| compound | space group | functional | result |
|---|---|---|---|
| CsRb2KAu4 | No. 166 | r2SCAN meta-GGA | mean Bader effective charge Q_B of Cs 0.75 e; mean Bader effective charge Q_B of Rb 0.78 e; mean Bader effective charge Q_B of K 0.80 e; mean Bader effective charge Q_B of Au -0.78 e |
| HfTa4Mo5 | P4/mmm | r2SCAN meta-GGA | mean Bader effective charge Q_B of Hf 1.06 e; mean Bader effective charge Q_B of Ta 0.55 e; mean Bader effective charge Q_B of Mo -0.65 e |